Computed values

crystal & symmetry & case & method & remark & result \\
\hline
Bi$_{2}$Hg$_{3}$S$_{2}$Cl$_{8}$ & C2/m & p-type carriers & r2SCAN + spin-orbit coupling & - & peak relaxation-time-normalized power factor at 300 K 11 ×10¹⁰ W/(m K² s); peak relaxation-time-normalized power factor at 600 K 12 ×10¹⁰ W/(m K² s); peak relaxation-time-normalized power factor at 900 K 13 ×10¹⁰ W/(m K² s) \\
beta-FeSi$_{2}$ & - & mobile electrons & r2SCAN + spin-orbit coupling & The undoped crystal's own electrons and holes change the coefficient by 10 μV/K or more up to 10¹⁸ per cm³ at 600 K and up to 10¹⁹ at 900 K, and the second set's often at heavier doping and lower temperature too. Those values, of which some even have their sign reversed, hang on the gap, and on giving electrons and holes the same relaxation time. HSE06 gives these bands a gap of 1.60 eV & peak relaxation-time-normalized power factor at 300 K 18 ×10¹⁰ W/(m K² s); peak relaxation-time-normalized power factor at 600 K 31 ×10¹⁰ W/(m K² s); peak relaxation-time-normalized power factor at 900 K 35 ×10¹⁰ W/(m K² s) \\
Bi$_{2}$MgS$_{4}$ & C2/m & p-type carriers & r2SCAN + spin-orbit coupling & - & peak relaxation-time-normalized power factor at 300 K 6.8 ×10¹⁰ W/(m K² s); peak relaxation-time-normalized power factor at 600 K 13 ×10¹⁰ W/(m K² s); peak relaxation-time-normalized power factor at 900 K 21 ×10¹⁰ W/(m K² s) \\
RbNa$_{2}$BO$_{3}$ & Pmmn & mobile electrons & HSE06 + spin-orbit coupling & - & peak relaxation-time-normalized power factor at 300 K 2.9 ×10¹⁰ W/(m K² s); peak relaxation-time-normalized power factor at 600 K 8.1 ×10¹⁰ W/(m K² s); peak relaxation-time-normalized power factor at 900 K 15 ×10¹⁰ W/(m K² s) \\
ZrGeTe$_{3}$Se & Cmc2$_{1}$ & p-type carriers & r2SCAN + spin-orbit coupling & The undoped crystal's own electrons and holes change the coefficient by 10 μV/K or more up to 10¹⁸ per cm³ at 600 K and up to 10¹⁹ at 900 K, and the second set's often at heavier doping and lower temperature too. Those values hang on the gap, and on giving electrons and holes the same relaxation time. r2SCAN usually makes a gap too narrow. HSE06 gives these bands a gap of 0.84 eV & maximum PF/τ at 300 K with a Seebeck coefficient of at least 100 μV/K in magnitude 2.8 ×10¹⁰ W/(m K² s) \\
Ag$_{2}$SiTe$_{2}$Se & Cmc2$_{1}$ & mobile electrons & HSE06 + spin-orbit coupling & - & maximum PF/τ at 300 K with a Seebeck coefficient of at least 100 μV/K in magnitude 1.7 ×10¹⁰ W/(m K² s) \\
Na$_{2}$Te & Fm-3m & p-type carriers & HSE06 + spin-orbit coupling & - & peak relaxation-time-normalized power factor at 300 K 12 ×10¹⁰ W/(m K² s); peak relaxation-time-normalized power factor at 600 K 34 ×10¹⁰ W/(m K² s); peak relaxation-time-normalized power factor at 900 K 51 ×10¹⁰ W/(m K² s) \\
Ca$_{2}$MgO$_{3}$ & Immm & p-type carriers & HSE06 + spin-orbit coupling & - & maximum PF/τ at 300 K with a Seebeck coefficient of at least 100 μV/K in magnitude 13 ×10¹⁰ W/(m K² s) \\
4H-SnS$_{2}$ & - & mobile electrons & HSE06 + spin-orbit coupling & - & maximum PF/τ at 600 K with a Seebeck coefficient of at least 100 μV/K in magnitude 28 ×10¹⁰ W/(m K² s) \\
Ca3Ga3TaSi2O14 & P321 & electrons & r2SCAN + spin-orbit coupling & - & maximum PF/τ at 300 K with a Seebeck coefficient of at least 100 μV/K in magnitude 5.2 ×10¹⁰ W/(m K² s) \\
SrZnSi & P63/mmc & holes & r2SCAN + spin-orbit coupling & The undoped crystal's own electrons and holes change the coefficient by 10 μV/K or more up to 10²⁰ per cm³ at 300 K, up to 10²⁰ at 600 K and up to 10²¹ at 900 K, and the second set's often at heavier doping and lower temperature too. Those values, of which some even have their sign reversed, hang on the overlap, and on giving electrons and holes the same relaxation time. r2SCAN can close a real gap. HSE06 gives these bands no gap & peak relaxation-time-normalized power factor at 300 K 1.6 ×10¹⁰ W/(m K² s); peak relaxation-time-normalized power factor at 600 K 4.9 ×10¹⁰ W/(m K² s); peak relaxation-time-normalized power factor at 900 K 8.6 ×10¹⁰ W/(m K² s) \\
In$_{2}$SiS$_{3}$ & P-1 & mobile electrons & HSE06 + spin-orbit coupling & - & maximum PF/τ at 300 K with a Seebeck coefficient of at least 100 μV/K in magnitude 12 ×10¹⁰ W/(m K² s) \\